{"formula": "kesterite-type CZGeSe", "xc": "SevenNet-l3i5 (machine-learned potential)", "unit cell volume (Z = 2) [Å³]": 360.7}
{"formula": "Li3O7", "sg": "Imm2, #44", "xc": "DFT (r2SCAN)", "unit cell volume (Z = 2) [Å³]": 200.2}
{"formula": "Zn3HgTe4", "sg": "I-42m, #121", "xc": "r2SCAN+rVV10", "unit cell volume [Å³]": 473.6, "number of formula units Z": 2}
{"formula": "Cd2Mg2KAs3", "sg": "R-3m, #166", "xc": "SevenNet-l3i5 (machine-learned potential)", "unit cell volume (hexagonal axes) [Å³]": 638.0, "number of atoms in the cell": 24}
{"formula": "W9V", "sg": "I4/mmm, #139", "xc": "DFT (r2SCAN)", "unit cell volume [Å³]": 625.6, "number of formula units Z": 4, "volume per atom [Å³]": 15.64}
{"formula": "WMo2Nb3B6", "sg": "C2, #5", "xc": "hybrid DFT (HSE06)", "unit cell volume [Å³]": 256.6, "number of formula units Z": 2}
{"formula": "Mg4GeSiO8", "sg": "F-43m, #216", "xc": "rigid-ion Morse (force field)", "unit cell volume (56 atoms) [Å³]": 562.3}
{"formula": "Li5Ti4Ni5Al6", "sg": "R3m", "xc": "DFT (PBE)", "unit cell volume (hexagonal axes, 60 atoms) [Å³]": 784.8, "volume per atom [Å³]": 13.08}